Calculated properties

neodymium platinum boride (NdPt₃B) (P4mm); HSE; S (undoped, τ ∝ 1/DOS, 300 K): 3 μV/K; S (undoped, τ ∝ 1/DOS, 600 K): 4 μV/K; S (undoped, τ ∝ 1/DOS, 900 K): 7 μV/K
potassium copper arsenide (K₂CuAs) (Cmcm); r2SCAN + spin-orbit coupling (remark: The undoped crystal's own electrons and holes change the coefficient by 10 μV/K or more up to 10¹⁸ per cm³ at 900 K, and the second set's often at heavier doping and lower temperature too. Those values hang on the gap, and on giving electrons and holes the same relaxation time. r2SCAN usually makes a gap too narrow. HSE06 gives these bands a gap of 1.87 eV); S (undoped, τ ∝ 1/DOS, 900 K): -760 μV/K
AgPb2Br5 (C2/c); r2SCAN + spin-orbit coupling; S (undoped, τ ∝ 1/DOS, 900 K): 808 μV/K
Ag₂BeGeSe₄ (I4̄); HSE06 + spin-orbit coupling; S (undoped, τ ∝ 1/DOS, 900 K): -897 μV/K
zinc tin arsenide (R3m); HSE06 + spin-orbit coupling; S (undoped, τ ∝ 1/DOS, 300 K): -132 μV/K; S (undoped, τ ∝ 1/DOS, 600 K): -120 μV/K; S (undoped, τ ∝ 1/DOS, 900 K): -91 μV/K
Au2Bi (Fd-3m); r2SCAN + spin-orbit coupling (remark: The undoped crystal's own electrons and holes change the coefficient by 10 μV/K or more up to 10²¹ per cm³ at 300 K, up to 10²¹ at 600 K and up to 10²¹ at 900 K, and the second set's often at heavier doping and lower temperature too. Those values, of which some even have their sign reversed, hang on the overlap, and on giving electrons and holes the same relaxation time. r2SCAN can close a real gap); S (undoped, τ ∝ 1/DOS, 300 K): -3 μV/K; S (undoped, τ ∝ 1/DOS, 600 K): -7 μV/K; S (undoped, τ ∝ 1/DOS, 900 K): -12 μV/K
Ca-Zn-Bi compound Ca₂ZnBi₂ (Cmc2₁); HSE06 + spin-orbit coupling; S (undoped, τ ∝ 1/DOS, 300 K): -7 μV/K; S (undoped, τ ∝ 1/DOS, 600 K): -3 μV/K; S (undoped, τ ∝ 1/DOS, 900 K): 0 μV/K
Ru-Al compound RuAl₂ (I4/mmm); r2SCAN + spin-orbit coupling (remark: The undoped crystal's own electrons and holes change the coefficient by 10 μV/K or more up to 10¹⁹ per cm³ at 300 K, up to 10²⁰ at 600 K and up to 10²⁰ at 900 K, and the second set's often at heavier doping and lower temperature too. Those values hang on the overlap, and on giving electrons and holes the same relaxation time. HSE06 gives these bands a gap of 0.45 eV); S (undoped, τ ∝ 1/DOS, 300 K): 98 μV/K; S (undoped, τ ∝ 1/DOS, 600 K): 85 μV/K; S (undoped, τ ∝ 1/DOS, 900 K): 72 μV/K
magnesium indium telluride (I4̄); r2SCAN + spin-orbit coupling; S (undoped, τ ∝ 1/DOS, 900 K): -599 μV/K
pyrite-type platinum diarsenide; HSE06 + spin-orbit coupling; S (undoped, τ ∝ 1/DOS, 600 K): -461 μV/K; S (undoped, τ ∝ 1/DOS, 900 K): -300 μV/K
ordered AgIn₀.₅Al₀.₅Te₂ (I4̄); r2SCAN + spin-orbit coupling (remark: The undoped crystal's own electrons and holes change the coefficient by 10 μV/K or more up to 10¹⁸ per cm³ at 900 K, and the second set's often at heavier doping and lower temperature too. Those values hang on the gap, and on giving electrons and holes the same relaxation time. r2SCAN usually makes a gap too narrow. HSE06 gives these bands a gap of 1.32 eV); S (undoped, τ ∝ 1/DOS, 600 K): -790 μV/K; S (undoped, τ ∝ 1/DOS, 900 K): -523 μV/K
BiAsSe3 (R3m); r2SCAN + spin-orbit coupling (remark: The undoped crystal's own electrons and holes change the coefficient by 10 μV/K or more up to 10¹⁹ per cm³ at 600 K and up to 10²⁰ at 900 K, and the second set's often at heavier doping and lower temperature too. Those values, of which some even have their sign reversed, hang on the gap, and on giving electrons and holes the same relaxation time. r2SCAN usually makes a gap too narrow. HSE06 gives these bands a gap of 0.46 eV); S (undoped, τ ∝ 1/DOS, 300 K): -479 μV/K; S (undoped, τ ∝ 1/DOS, 600 K): -279 μV/K; S (undoped, τ ∝ 1/DOS, 900 K): -191 μV/K
barium palladium sulfide (BaPdS₂) (Cmcm); r2SCAN + spin-orbit coupling (remark: The undoped crystal's own electrons and holes change the coefficient by 10 μV/K or more up to 10¹⁸ per cm³ at 300 K, up to 10¹⁹ at 600 K and up to 10²⁰ at 900 K, and the second set's often at heavier doping and lower temperature too. Those values, of which some even have their sign reversed, hang on the gap, and on giving electrons and holes the same relaxation time. r2SCAN usually makes a gap too narrow. HSE06 gives these bands a gap of 1.19 eV); S (undoped, τ ∝ 1/DOS, 300 K): -532 μV/K; S (undoped, τ ∝ 1/DOS, 600 K): -270 μV/K; S (undoped, τ ∝ 1/DOS, 900 K): -177 μV/K
pyrite-type platinum pernitride; r2SCAN + spin-orbit coupling; S (undoped, τ ∝ 1/DOS, 900 K): 804 μV/K
TeSeO (P21/m); HSE06 + spin-orbit coupling; S (undoped, τ ∝ 1/DOS, 900 K): -843 μV/K
magnesium germanium phosphide (P4̄m2); HSE06 + spin-orbit coupling; S (undoped, τ ∝ 1/DOS, 600 K): -848 μV/K; S (undoped, τ ∝ 1/DOS, 900 K): -569 μV/K
barium strontium magnesium phosphide (BaSrMgP₂) (Cmc2₁); r2SCAN + spin-orbit coupling; S (undoped, τ ∝ 1/DOS, 900 K): -678 μV/K
copper gold sulfide (CuAuS₄) (P2/c); HSE06 + spin-orbit coupling; S (undoped, τ ∝ 1/DOS, 600 K): 115 μV/K; S (undoped, τ ∝ 1/DOS, 900 K): 160 μV/K
ScPSe₂S₂ (P1̄); r2SCAN + spin-orbit coupling; S (undoped, τ ∝ 1/DOS, 900 K): -762 μV/K
cuprous oxide (Imma); HSE06 + spin-orbit coupling; S (undoped, τ ∝ 1/DOS, 600 K): -637 μV/K; S (undoped, τ ∝ 1/DOS, 900 K): -412 μV/K
zinc aluminum boride (ZnAl₂B₂₈) (P1); HSE06 + spin-orbit coupling; S (undoped, τ ∝ 1/DOS, 600 K): -343 μV/K; S (undoped, τ ∝ 1/DOS, 900 K): -268 μV/K
zinc-blende indium nitride; r2SCAN + spin-orbit coupling (remark: The undoped crystal's own electrons and holes change the coefficient by 10 μV/K or more up to 10²⁰ per cm³ at 300 K, up to 10²⁰ at 600 K and up to 10²⁰ at 900 K, and the second set's often at heavier doping and lower temperature too. Those values, of which some even have their sign reversed, hang on the gap, and on giving electrons and holes the same relaxation time. r2SCAN can close a real gap. HSE06 gives these bands a gap of 0.48 eV); S (undoped, τ ∝ 1/DOS, 300 K): -19 μV/K; S (undoped, τ ∝ 1/DOS, 600 K): -17 μV/K; S (undoped, τ ∝ 1/DOS, 900 K): -16 μV/K
magnesium tetraphosphide (P2₁/c); r2SCAN + spin-orbit coupling (remark: The undoped crystal's own electrons and holes change the coefficient by 10 μV/K or more up to 10¹⁹ per cm³ at 900 K, and the second set's often at heavier doping and lower temperature too. Those values hang on the gap, and on giving electrons and holes the same relaxation time. r2SCAN usually makes a gap too narrow. HSE06 gives these bands a gap of 1.20 eV); S (undoped, τ ∝ 1/DOS, 600 K): -20 μV/K; S (undoped, τ ∝ 1/DOS, 900 K): -150 μV/K
calcium silver antimonide (CaAgSb) (Pnma); HSE06 + spin-orbit coupling; S (undoped, τ ∝ 1/DOS, 300 K): 548 μV/K; S (undoped, τ ∝ 1/DOS, 600 K): 283 μV/K; S (undoped, τ ∝ 1/DOS, 900 K): 193 μV/K